| compound | space group | functional | unit cell volume (10 atoms) [Å³] |
|---|---|---|---|
| Na2SiN2 | C2/m | r2SCAN meta-GGA | 154.9 |